RhRuF6 [#148], at a temperature of 600 K by r²SCAN -> frequency below which phonons contribute 50% of κL 78 cm-1, frequency below which phonons contribute 90% of κL 170 cm-1